Computed values

EuNaFr₂I₆ (Fm-3m) was studied in r²SCAN+rVV10, where its plasma energy equals 0.62 eV, its root mean square (RMS) electron velocity on the Fermi surface equals 1.09 ×10⁵ m/s, its ρ0λ product equals 146 ×10⁻¹⁶ Ω m² and its transport spin polarisation equals 88 %.
Within HSEsol+SOC, TiTa2Al2 (P4/mbm) is found to have a mean atomic volume of 16.4 Å3/atom.